DFT results

As2TiZr3 (space group Pmn21, orthorhombic)
functional: DFT (r2SCAN)
unit-cell volume: 226.7 Å³
number of atoms in the cell: 12
volume per atom: 18.89 Å³

chalcopyrite lithium indium telluride
functional: PBE+D3(BJ)
unit-cell volume: 511.3 Å³
number of atoms in the cell: 16